Calculated properties

r2SCAN shifted to the HSE06 gap gives LaO2 (P-1) a refractive index at long wavelengths of 1.95, an electronic permittivity of 3.80, a refractive index at 589 nm of 2.04, a birefringence at long wavelengths of 0.097, a birefringence at 589 nm of 0.116 and an onset of direct absorption at 1 per μm of 2.49 eV. r2SCAN+rVV10 predicts that amorphous (SiO2)0.693(B2O3)0.196(Al2O3)0.111 (remark: a learned potential made the glass) has a density of 2.196 g/cm³, a Young's modulus of 59.919 GPa, a mean coordination of the cations of 3.727, a mean bond length of 1.580 Å and a formation energy of -2.855 eV/atom. r2SCAN with HSE06 band edges gives N on Se's site in Cu2CdSiSe4 (Pmn21) (site 2a at 0 0.29 0.16) (remark: further charges may be stable) a zero phonon line (electron capture at charge 0) of 1.18 eV, a relaxation energy (electron capture at charge 0) of 0.13 eV, an emission peak if radiative (electron capture at charge 0) of 1.06 eV and an emission width at 300 K (electron capture at charge 0) of 0.19 eV. r2SCAN+U + SOC gives hole-type charge carriers in Zn2Mo3O8 (P6_3mc) (remark: The holes are so heavy that they may hop rather than move in bands, which the calculation assumes) a Seebeck coefficient at 900 K (doping 1e+18 per cm³) of 872 μV/K, a Seebeck coefficient at 900 K (doping 1e+19 per cm³) of 674 μV/K, a Seebeck coefficient at 900 K (doping 1e+20 per cm³) of 476 μV/K and a Seebeck coefficient at 900 K (doping 1e+21 per cm³) of 277 μV/K. r2SCAN+rVV10 predicts that C12H30N8O6Pt (P-1) has a volume of 8.2 Å³ per atom. r2SCAN gives LiB6C (Amm2) a rms displacement along one axis at 298 K (Li) of 0.105 Å, a rms displacement along one axis at 298 K (B) of 0.056 Å and a rms displacement along one axis at 298 K (C) of 0.055 Å. r2SCAN+rVV10 gives SrZn(CO3)2 (R-3) a volume of 11.4 Å³ per atom. r2SCAN gives Ca2InRhO6 (P2_1/c) an energy of formation of -2.05 eV per atom. r2SCAN gives ZnInSbTe (Pca2_1) a bulk modulus of 45 GPa. r2SCAN gives V8Ga2PbSi (I4/mmm) a reflectance at 589 nm of 52.23 %, a refractive index at 589 nm of 4.040, a refractive index at 193 nm of 1.718 and an extinction coefficient at 193 nm of 2.482. r2SCAN gives PtIn4 (I4/mmm) a mean Bader charge (Pt) of -1.28 e and a mean Bader charge (In) of 0.32 e. r2SCAN predicts that MgPd6Au8 (R-3) has a states at Fermi level with spin-orbit coupling of 0.29 per eV per atom. r2SCAN + SOC predicts that hole-type charge carriers in Hg2ZnTe3 (Cc) (remark: The undoped crystal's own electrons and holes change the coefficient by 10 μV/K or more up to 10¹⁹ per cm³ at 300 K, up to 10¹⁹ at 600 K and up to 10²⁰ at 900 K, and the second set's often at heavier doping and lower temperature too. Those values, of which some even have their sign reversed, hang on the gap, and on giving electrons and holes the same relaxation time. r2SCAN usually makes a gap too narrow. HSE06 gives these bands a gap of 0.38 eV) has a Seebeck coefficient at 900 K (doping 1e+18 per cm³) of -55 μV/K, a Seebeck coefficient at 900 K (doping 1e+19 per cm³) of 57 μV/K, a Seebeck coefficient at 900 K (doping 1e+20 per cm³) of 196 μV/K and a Seebeck coefficient at 900 K (doping 1e+21 per cm³) of 78 μV/K. PBEsol+DMFT predicts that Ta2Ru (Fmmm) has a largest lasting moment of a d shell in the paramagnet of 0.166 μB, a largest instantaneous moment of a d shell of 1.518 μB and a mass enhancement of the quasiparticles of 1.126. r2SCAN + SOC predicts that Ca3As2P (P-62m) (remark: The undoped crystal's own electrons and holes change the coefficient by 10 μV/K or more up to 10¹⁹ per cm³ at 300 K, up to 10²⁰ at 600 K and up to 10²⁰ at 900 K, and the second set's often at heavier doping and lower temperature too. Those values, of which some even have their sign reversed, hang on the gap, and on giving electrons and holes the same relaxation time. r2SCAN usually makes a gap too narrow. HSE06 gives these bands a gap of 0.37 eV) has a undoped conductivity over relaxation time (300 K) of 0.45 ×10¹⁸ per Ω m s, a undoped conductivity over relaxation time (600 K) of 2.9 ×10¹⁸ per Ω m s and a undoped conductivity over relaxation time (900 K) of 7.3 ×10¹⁸ per Ω m s. r2SCAN predicts that Cs2AgLuF6 (Fm-3m) has an electrons per atom (filled shells, Lu 4f) of 14, a band centre from the valence band top (filled shells, Lu 4f) of -1.93 eV, an electrons per atom (filled shells, F 2p) of 5.7 and a band centre from the valence band top (filled shells, F 2p) of -3.56 eV.